DFT results

Crystal; Symmetry; System; Functional; Result
orthorhombic Y3HfN4; Cmmm; -; r2SCAN; calculated band gap 0.00 eV
monoclinic VPt2S3Se3; Cm; with the lattice vectors of SnPt2S3Se3; HSE06; calculated band gap 0.00 eV
tetragonal Ni9RuGa2; P4/mmm; -; r2SCAN; "colour CIELAB (L*) 86; colour CIELAB (a*) 0.00; colour CIELAB (b*) 4; colour CIELAB (C*) 4"
perovskite barium hafnium sulfide; -; at 300 kelvin; r2SCAN; "cubic forces at classical thermal displacements percent of harmonic 18; four phonon percent of heat carrying phonons scattering 9; tunnelling percent of conductivity 17"
rhombohedral ordered Cd0.5Zn0.5Se0.5S0.5; R3m; -; r2SCAN; "rms displacement at 298 K (S, c) 0.109 Å; rms displacement at 298 K (S, perpendicular to c) 0.102 Å"
antiperovskite Sc3SnC; -; -; PBEsol + spin-orbit coupling; "plasma energy 3.0 eV; root mean square Fermi speed 0.35 ×10⁶ m/s; coupling weighted logarithmic mean phonon energy 29 meV; coupling weighted root mean square phonon energy 34 meV; lambda times mean square phonon energy 210 meV²; phonon energy below which half of lambda lies 27 meV"
tetragonal Hf2Mn; I4/mmm; -; r2SCAN; bulk modulus 132 GPa
AgScSi2O6; C2/c; -; r2SCAN; "electron mass (at 28° from [101]) 0.45 m_e; electron mass (at 6° from [10−1]) 0.53 m_e; electron mass (along b) 0.55 m_e"